CaAl2Si2-type BaCd$_{2}$As$_{2}$ (No. 164), indium substituting for cadmium; HSE06; (+1/0) donor level above the valence band: 0.98 eV; (+1/0) donor level below the conduction band: 0.00 eV
La$_{3}$NbO$_{4}$Se$_{2}$F$_{2}$ (No. 62), missing fluorine atom, direct coordinates 0.06 0.25 0.83, Wyckoff symbol 4c; r2SCAN with HSE06 band edges (remark: further charges may be stable; By its imaginary polar vibration the perfect crystal would distort at 0 K, and these numbers are for the undistorted form); (+1/0) donor level above the valence band: 2.14 eV; (+1/0) donor level below the conduction band: 0.52 eV
CsNaTiO$_{3}$ (No. 63), titanium-on-sodium antisite; r2SCAN with HSE06 band edges; (+3/+2) triple donor level above the valence band: 3.11 eV; (+3/+2) triple donor level below the conduction band: 2.05 eV; (+2/+1) double donor level above the valence band: 3.86 eV; (+1/0) donor level above the valence band: 4.34 eV; (+1/0) donor level below the conduction band: 0.82 eV
BaAg$_{2}$PdF$_{6}$ (No. 12), missing fluorine atom, 4e site (0.25, 0.25, 0); HSE06; (+1/0) donor level above the valence band: 2.42 eV; (+1/0) donor level below the conduction band: 0.87 eV
Cu$_{2}$CdGeSe$_{2}$S$_{2}$ (No. 5), magnesium substituting for copper; r2SCAN with HSE06 band edges; (+1/0) donor level above the valence band: 1.19 eV; (+1/0) donor level below the conduction band: 0.01 eV
MgSeO3 (Pnma), S on O's site, site 8d at 0.18 0.08 0.36; r2SCAN with HSE06 band edges (remark: further charges may be stable); (+4/+2) transition level above the valence band: 0.24 eV; (+4/+2) transition level below the conduction band: 5.37 eV; (+2/0) transition level above the valence band: 1.08 eV; (+2/0) transition level below the conduction band: 4.53 eV
LaMg$_{2}$NbN$_{4}$ (No. 31), missing lanthanum atom; r2SCAN with HSE06 band edges (remark: further charges may be stable); (-2/-3) triple acceptor level above the valence band: 1.39 eV; (-2/-3) triple acceptor level below the conduction band: 2.12 eV
BaAu$_{2}$O$_{4}$ (No. 88), nitrogen substituting for oxygen; HSE06; (0/-1) acceptor level above the valence band: 2.46 eV; (0/-1) acceptor level below the conduction band: 0.64 eV
distorted perovskite calcium hafnium sulfide, niobium substituting for hafnium; r2SCAN with HSE06 band edges (remark: further charges may be stable); (+1/0) donor level above the valence band: 1.41 eV; (+1/0) donor level below the conduction band: 0.93 eV; (0/-1) acceptor level above the valence band: 1.80 eV; (0/-1) acceptor level below the conduction band: 0.54 eV; (-1/-2) double acceptor level above the valence band: 2.19 eV; (-1/-2) double acceptor level below the conduction band: 0.15 eV
Pb5O4(SO4) (P21/c), interstitial H; r2SCAN with HSE06 band edges (remark: further charges may be stable); (+1/-1) transition level above the valence band: 2.81 eV; (+1/-1) transition level below the conduction band: 0.64 eV
ZnO (zinc(II) oxide), pair made of fluorine substituting for oxygen and nitrogen substituting for oxygen; HSE06 (remark: F_O–N_O(+5) has rearranged away from the named sites; F_O–N_O(+5) may not be converged); (+5/+1) transition level above the valence band: 0.01 eV; (+5/+1) transition level below the conduction band: 2.52 eV
α-strontium carbodiimide (No. 62), yttrium substituting for strontium; DD-RSH-CAM (remark: further charges may be stable); (+1/-1) transition level above the valence band: 5.50 eV; (+1/-1) transition level below the conduction band: 0.90 eV
beta-trisilicon tetranitride, aluminum interstitial; r2SCAN with HSE06 band edges (remark: further charges may be stable); (+3/+2) triple donor level above the valence band: 1.58 eV; (+3/+2) triple donor level below the conduction band: 4.19 eV; (-2/-3) triple acceptor level above the valence band: 5.30 eV; (-2/-3) triple acceptor level below the conduction band: 0.47 eV
NaPrTe$_{2}$ (No. 227), iodine substituting for tellurium; r2SCAN+rVV10 with HSE06 band edges (remark: 4f levels left out); (+1/0) donor level above the valence band: 1.60 eV; (+1/0) donor level below the conduction band: 0.02 eV
InGaO$_{3}$ (No. 148), native gallium interstitial; HSE06 (remark: further charges may be stable); (+3/+2) triple donor level above the valence band: 3.27 eV; (+3/+2) triple donor level below the conduction band: 0.15 eV; (+2/+1) double donor level above the valence band: 3.35 eV; (+2/+1) double donor level below the conduction band: 0.07 eV; (+1/0) donor level above the valence band: 3.40 eV; (+1/0) donor level below the conduction band: 0.02 eV
wurtzite-derived magnesium germanium nitride, germanium-on-magnesium antisite; r2SCAN with HSE06 band edges (remark: further charges may be stable); (+2/0) transition level above the valence band: 3.15 eV; (+2/0) transition level below the conduction band: 0.99 eV
ZnGaAsS (No. 160), missing gallium atom; HSE06 (remark: further charges may be stable); (+1/-1) transition level above the valence band: 0.76 eV; (+1/-1) transition level below the conduction band: 1.16 eV; (-1/-2) double acceptor level above the valence band: 0.82 eV; (-1/-2) double acceptor level below the conduction band: 1.10 eV; (-2/-3) triple acceptor level above the valence band: 1.43 eV; (-2/-3) triple acceptor level below the conduction band: 0.49 eV
monoclinic ZrO2 (P21/c), C on O's site next to La on Zr's site; PBE0; (+3/0) transition level above the valence band: 3.39 eV; (0/-1) acceptor level above the valence band: 3.64 eV; (-1/-3) transition level above the valence band: 4.02 eV
BaSe$_{2}$ (barium diselenide) (No. 15), arsenic substituting for selenium; HSE06; (+1/0) donor level above the valence band: 0.28 eV; (+1/0) donor level below the conduction band: 1.36 eV; (0/-1) acceptor level above the valence band: 1.19 eV; (0/-1) acceptor level below the conduction band: 0.45 eV
C3H3InO6 (P63), Sn on In's site; HSE06; (+1/-1) transition level above the valence band: 3.85 eV; (+1/-1) transition level below the conduction band: 2.96 eV
LiCl·H$_{2}$O (No. 63), nitrogen substituting for oxygen; r2SCAN with HSE06 band edges (remark: further charges may be stable); (+3/+1) transition level above the valence band: 0.22 eV; (+3/+1) transition level below the conduction band: 6.72 eV; (+1/0) donor level above the valence band: 2.20 eV; (+1/0) donor level below the conduction band: 4.74 eV; (0/-1) acceptor level above the valence band: 3.33 eV; (0/-1) acceptor level below the conduction band: 3.61 eV
α-quartz silicon dioxide (No. 154), potassium interstitial; r²SCAN (remark: the host may rearrange around K_i(-1)); (+1/-1) transition level above the valence band: 5.71 eV
GaTeCl (Pnnm), interstitial Te; r2SCAN+rVV10 with HSE06 band edges (remark: further charges may be stable); (+1/0) donor level above the valence band: 0.81 eV; (+1/0) donor level below the conduction band: 2.22 eV; (0/-2) transition level above the valence band: 2.38 eV; (0/-2) transition level below the conduction band: 0.65 eV
cubic hafnium vanadate (No. 205), silicon substituting for vanadium; HSE06 (remark: further charges may be stable); (+1/0) donor level above the valence band: 0.36 eV; (+1/0) donor level below the conduction band: 3.78 eV; (0/-1) acceptor level above the valence band: 0.99 eV; (0/-1) acceptor level below the conduction band: 3.15 eV
C$_{13}$H$_{11}$ClCuN$_{3}$ (No. 36), selenium substituting for chlorine; HSE06 (remark: further charges may be stable); (0/-1) acceptor level above the valence band: 1.72 eV; (0/-1) acceptor level below the conduction band: 0.76 eV
sillenite-type Bi$_{12}$GeO$_{20}$, native germanium interstitial; DD-RSH-CAM (remark: further charges may be stable); (+4/+2) transition level above the valence band: 2.14 eV; (+4/+2) transition level below the conduction band: 2.13 eV; (+2/0) transition level above the valence band: 3.86 eV; (+2/0) transition level below the conduction band: 0.41 eV; (0/-2) transition level above the valence band: 4.04 eV; (0/-2) transition level below the conduction band: 0.23 eV
2H-molybdenum(IV) sulfide (No. 194), pair made of carbon substituting for sulfur and tungsten substituting for molybdenum; r²SCAN (remark: at or just beyond a band edge in HSE06); (-1/-2) double acceptor level above the valence band: 1.09 eV
La$_{3}$AgSiSe$_{7}$ (No. 173), missing selenium atom, direct coordinates 0.11 0.59 0.72, Wyckoff symbol 6c; r2SCAN with HSE06 band edges (remark: further charges may be stable); (+2/0) transition level above the valence band: 1.11 eV; (+2/0) transition level below the conduction band: 1.25 eV
pyrochlore scandium pyrosilicate, chlorine substituting for oxygen, site (0.43, 0.12, 0.12), multiplicity 48, Wyckoff letter f; r2SCAN with HSE06 band edges (remark: further charges may be stable); (+1/0) donor level above the valence band: 4.88 eV; (+1/0) donor level below the conduction band: 0.79 eV
Hf$_{12.5}$Al$_{25}$O$_{62.5}$ glass, niobium substituting for hafnium, averaged over sites; r²SCAN (remark: the same calculation in HSE06 failed its lab check; a learned potential made the glass); (+1/0) donor level above the valence band: 2.89 eV; (0/-1) acceptor level above the valence band: 3.78 eV
Mg$_{2}$SnSiAs$_{4}$ (No. 82), lithium substituting for magnesium, direct coordinates 0 0.5 0.25, Wyckoff symbol 2c; r2SCAN+rVV10 with HSE06 band edges; (0/-1) acceptor level above the valence band: 0.10 eV; (0/-1) acceptor level below the conduction band: 1.79 eV
CdI2-type hafnium disulphide, native sulfur interstitial; DD-RSH-CAM; (+2/0) transition level above the valence band: 0.52 eV; (+2/0) transition level below the conduction band: 1.56 eV; (0/-2) transition level above the valence band: 2.01 eV; (0/-2) transition level below the conduction band: 0.07 eV